DFT results

We ran r2SCAN meta-GGA on MgPd₅Ga [P4/mmm] and found that its G is 34.7 GPa, its Young's modulus (Y) is 96.2 GPa, its Poisson's ratio is 0.39, its crystal density is 9.41 g/cc, its bulk modulus of elasticity is 142 GPa and its A^U is 4.0.

We ran r2SCAN meta-GGA on Ba₂Ag₃In₅ [P4̄m2] and found that its G is 13.4 GPa, its Young's modulus (Y) is 36.7 GPa, its Poisson's ratio is 0.37, its crystal density is 6.97 g/cc and its bulk modulus of elasticity is 46.1 GPa.